According to HSE06, CdBa2Se3 [Pnma, No. 62] has a theoretical Eg^dir of 2.54 eV and a theoretical band gap with SOC of 2.42 eV. At the HSE06 level, a H vacancy defect in C10H6N2O4 [P-1, No. 2] (2i Wyckoff site with reduced coordinates (0.07, 0.11, 0.45)) shows a (1+/0) donor level above the valence band of 0.75 eV, a (1+/0) donor level below the conduction band of 2.09 eV, a (0/1-) acceptor level above the valence band of 2.68 eV and a (0/1-) acceptor level below the conduction band of 0.15 eV. At the r2SCAN+rVV10 level, La3SeS2 [Immm] shows a DOS(EF) of 0.59 per eV per atom. At the r2SCAN+U level, Cu2YbNaF8 [I422, No. 97] shows a size of the spin moment per ytterbium atom with spin-orbit interaction included of 0.89 Bohr magnetons, a size of the spin moment per copper atom with spin-orbit interaction included of 0.79 Bohr magnetons and a total spin moment M_spin with spin–orbit coupling (SOC) of 1.07 μB per formula unit. According to r2SCAN, a neutral Au vacancy defect in GaAuCa [Pnma, No. 62] (under gold-rich conditions) has a defect formation energy of 2.16 eV. According to r2SCAN+rVV10 with HSE06 band edges, a vertical PtTe2/MoTe2 heterostructure of monolayers has a barrier height for electrons going from MoTe2 to PtTe2 of -0.110 eV. According to r2SCAN+rVV10, ordered Ca4As2.5P0.5 [I-4, No. 82] has a R(450 nm) of 33 %, a R(550 nm) of 21 %, a R(633 nm) of 15 % and a R(650 nm) of 13 %. According to r2SCAN+rVV10, C7H6O3S [P21/c, No. 14] has a theoretical Eg^dir of 2.61 eV.